Computed values

We ran r2SCAN+rVV10 on BaSrAs in P21/m, monoclinic and found that its states at the Fermi level per eV per atom of its element (Ba 5d) is 0.32, its states at the Fermi level per eV per atom of its element (Sr 4d) is 0.22, its states at the Fermi level per eV per atom of its element (As 4s) is 0.007 and its states at the Fermi level per eV per atom of its element (As 4p) is 0.091.

We ran DFT-r2SCAN on HfNb2Ir in F-43m, cubic and found that its states at the Fermi level per eV per atom of its element (Hf 5d) is 0.38, its states at the Fermi level per eV per atom of its element (Nb 4d) is 0.90 and its states at the Fermi level per eV per atom of its element (Ir 5d) is 0.58.

We ran DFT-r2SCAN on Y2Ni2Al in Cmmm, orthorhombic and found that its states at the Fermi level per eV per atom of its element (Y 4d) is 0.51, its states at the Fermi level per eV per atom of its element (Ni 3d) is 0.38 and its states at the Fermi level per eV per atom of its element (Al 3p) is 0.45.

We ran DFT-r2SCAN on Cu2ZnSi in R-3m, rhombohedral and found that its states at the Fermi level per eV per atom of its element (Cu 3d) is 0.079, its states at the Fermi level per eV per atom of its element (Zn 3d) is 0.006 and its states at the Fermi level per eV per atom of its element (Si 3p) is 0.23.

We ran r2SCAN+rVV10 on Pd2GaTe3 in P-3m1, trigonal and found that its states at the Fermi level per eV per atom of its element (Pd 4d) is 0.21, its states at the Fermi level per eV per atom of its element (Ga 4s) is 0.096, its states at the Fermi level per eV per atom of its element (Ga 4p) is 0.32, its states at the Fermi level per eV per atom of its element (Te 5s) is 0.032 and its states at the Fermi level per eV per atom of its element (Te 5p) is 0.28.

When Ag2CuGeTe4 in I-4, tetragonal is calculated with r2SCAN+rVV10, the states at the Fermi level per eV per atom of its element (Ag 4d) is 0.24, the states at the Fermi level per eV per atom of its element (Cu 3d) is 0.53, the states at the Fermi level per eV per atom of its element (Ge 4s) is 0.015, the states at the Fermi level per eV per atom of its element (Ge 4p) is 0.064, the states at the Fermi level per eV per atom of its element (Te 5s) is 0.008 and the states at the Fermi level per eV per atom of its element (Te 5p) is 0.86.

When Co3Ni2Ir2 in C2/m is calculated with DFT-r2SCAN, the states at the Fermi level per eV per atom of its element (Co 3d) is 0.85, the states at the Fermi level per eV per atom of its element (Ni 3d) is 0.57 and the states at the Fermi level per eV per atom of its element (Ir 5d) is 0.52.

When TiVRu2 in Fm-3m is calculated with DFT-r2SCAN, the states at the Fermi level per eV per atom of its element (Ti 3d) is 0.43, the states at the Fermi level per eV per atom of its element (V 3d) is 1.51 and the states at the Fermi level per eV per atom of its element (Ru 4d) is 0.38.

When Hf2ZrN in Cmmm, orthorhombic is calculated with DFT-r2SCAN, the states at the Fermi level per eV per atom of its element (Hf 5d) is 0.40, the states at the Fermi level per eV per atom of its element (Zr 4d) is 0.52 and the states at the Fermi level per eV per atom of its element (N 2p) is 0.062.

We ran DFT-r2SCAN on MnNi15Al4 in P4/mmm, tetragonal and found that its states at the Fermi level per eV per atom of its element (Mn 3d) is 0.32, its states at the Fermi level per eV per atom of its element (Ni 3d) is 0.53 and its states at the Fermi level per eV per atom of its element (Al 3p) is 0.14.

When BaPt2SnAs in P21/m, monoclinic is calculated with DFT-r2SCAN, the states at the Fermi level per eV per atom of its element (Ba 5d) is 0.32, the states at the Fermi level per eV per atom of its element (Pt 5d) is 0.27, the states at the Fermi level per eV per atom of its element (Sn 5s) is 0.045, the states at the Fermi level per eV per atom of its element (Sn 5p) is 0.54, the states at the Fermi level per eV per atom of its element (As 4s) is 0.053 and the states at the Fermi level per eV per atom of its element (As 4p) is 0.30.

When Li2Cu2UTe4 in C2/m, monoclinic is calculated with r2SCAN+rVV10, the states at the Fermi level per eV per atom of its element (Cu 3d) is 0.051, the states at the Fermi level per eV per atom of its element (U 6d) is 0.11, the states at the Fermi level per eV per atom of its element (U 5f) is 1.50, the states at the Fermi level per eV per atom of its element (Te 5s) is 0.004 and the states at the Fermi level per eV per atom of its element (Te 5p) is 0.14.